Crystal; Symmetry; Method; Largest electro-optic tensor element rij [pm/V]; Largest EO figure of merit n³r [pm/V]; Largest n³r divided by the dielectric constant along the field [pm/V]
SnBeAsP; No. 24; r2SCAN; 1.35; 48.3; 3.88